Calculated properties

Task: estimate the Meep, on r2SCAN result for ThCuSi (P6_3/mmc).
Answer: photomask dense-line image contrast 93.9 % and mask-induced best-focus difference between two pitches 6.3 nm